DFT results

La2FeVO6 (P4/mmm) by MACE-MPA-0 (machine-learned potential) => unit cell volume (Z = 1) 124.0 Å³